DFT results

1. Al$_{2}$NiRh (space group P4/mmm): MACE-MPA-0 (machine-learned potential) (remark: without LO-TO splitting) highest zone-center phonon 367 cm⁻¹
2. rock-salt LaTe (space group Fm$\bar{3}$m): DFT (PBEsol) (remark: without LO-TO splitting) highest zone-center phonon 156 cm⁻¹
3. MoWC (space group Pmn21): PET-OMAD-S (machine-learned potential) (remark: without LO-TO splitting) highest zone-center phonon 684 cm⁻¹
4. LaAgCdAs2 (space group P3m1): r2SCAN+rVV10 (remark: without LO-TO splitting) highest zone-center phonon 185 cm⁻¹